First-principles data

Formula & Symmetry & Theory & Remark & Result \\
\hline
Zr2LaF11 & Ibam & r2SCAN & - & constant-volume heat capacity (Cv, 50 K) 66 J/(mol K); constant-volume heat capacity (Cv, 100 K) 153 J/(mol K); constant-volume heat capacity (Cv, 200 K) 255 J/(mol K); constant-volume heat capacity (Cv, 298 K) 297 J/(mol K); constant-volume heat capacity (Cv, 600 K) 335 J/(mol K); constant-volume heat capacity (Cv, 1000 K) 343 J/(mol K) \\
Pu2MgKCl8 & P2/m & r²SCAN+rVV10 & - & energy above the ground-state hull 91 meV/atom; E_coh 4.05 eV atom⁻¹; DOS(EF) 0.44 per eV per atom; unrenormalised electronic heat capacity coefficient 12.4 mJ/(mol K²); ρ 4.06 g/cm3; heat of formation with spin-orbit effects included -2.286 eV atom⁻¹ \\
NiH3 & Pm-3m & PBEsol+DMFT & - & Sommerfeld parameter γ 2.152 mJ/(mol K²) \\
ThCrS3 & Pnma & r2SCAN & - & constant-volume heat capacity (Cv, 50 K) 31.5 J/(mol K); constant-volume heat capacity (Cv, 100 K) 69.0 J/(mol K); constant-volume heat capacity (Cv, 200 K) 103.5 J/(mol K); constant-volume heat capacity (Cv, 298 K) 114.5 J/(mol K); constant-volume heat capacity (Cv, 600 K) 122.0 J/(mol K); constant-volume heat capacity (Cv, 1000 K) 123.5 J/(mol K) \\
Sc2SbP & R-3m & r2SCAN & - & energy above the ground-state hull 35 meV/atom; E_coh 4.87 eV atom⁻¹; DOS(EF) 0.18 per eV per atom; unrenormalised electronic heat capacity coefficient 1.68 mJ/(mol K²); ρ 4.61 g/cm3; heat of formation with spin-orbit effects included -1.373 eV atom⁻¹ \\
Tl4As & P4/nbm & r²SCAN+rVV10 & - & energy above the ground-state hull 27 meV/atom; E_coh 2.49 eV atom⁻¹; DOS(EF) 0.35 per eV per atom; unrenormalised electronic heat capacity coefficient 4.20 mJ/(mol K²); ρ 10.01 g/cm3; heat of formation with spin-orbit effects included 0.039 eV atom⁻¹ \\
Ni3Al4 with Cu substituted for 12 of the 24 Ni atoms & - & r2SCAN & - & relative volume change upon formation from the pure elements -2.33 %; heat of formation (ΔH_form) -0.434 eV/atom; energy above the convex hull of competing phases 0.012 eV/atom \\
YLa6Te8 & Fm-3m & r²SCAN+rVV10 & - & energy above the ground-state hull 5 meV/atom; E_coh 5.14 eV atom⁻¹; DOS(EF) 0.53 per eV per atom; unrenormalised electronic heat capacity coefficient 18.8 mJ/(mol K²); ρ 6.08 g/cm3; heat of formation with spin-orbit effects included -1.815 eV atom⁻¹ \\
germanium-tellurium-sulfur glass (32 at.% Ge, 20 at.% Te and 48 at.% S) & - & r²SCAN+rVV10 & a learned potential made the glass & S_vib at T = 300 K 4.20 k_B per atom; zero-point energy per atom 36.3 meV/atom \\
Ti4MgCaO8 & Amm2 & PBEsol+DMFT & - & Sommerfeld parameter γ 25.23 mJ/(mol K²) \\
RhZnLa2O6 & P21/c & r2SCAN & - & vibrational entropy S_vib at T = 50 K 17 J/(mol K); vibrational entropy S_vib at T = 100 K 62 J/(mol K); vibrational entropy S_vib at T = 200 K 155 J/(mol K); vibrational entropy S_vib at T = 298 K 230 J/(mol K); vibrational entropy S_vib at T = 600 K 387 J/(mol K); vibrational entropy S_vib at T = 1000 K 510 J/(mol K) \\
silicon ditelluride (SiTe2) & P21/c & r²SCAN+rVV10 & - & constant-volume heat capacity (Cv, 50 K) 33.0 J/(mol K); constant-volume heat capacity (Cv, 100 K) 48.0 J/(mol K); constant-volume heat capacity (Cv, 200 K) 63.3 J/(mol K); constant-volume heat capacity (Cv, 298 K) 68.7 J/(mol K); constant-volume heat capacity (Cv, 600 K) 73.2 J/(mol K); constant-volume heat capacity (Cv, 1000 K) 74.1 J/(mol K) \\